DFT results

| compound | space group | method | elastic constant C11 [GPa] | elastic constant C12 [GPa] | elastic constant C13 [GPa] | elastic constant C22 [GPa] | elastic constant C23 [GPa] | elastic constant C33 [GPa] |
|---|---|---|---|---|---|---|---|---|
| silver aluminum telluride (AgAlTe₂) | Pmn2₁, no. 31 | r²SCAN+rVV10 | 64.9 | 27.7 | 37.8 | 70.9 | 39.2 | 57.8 |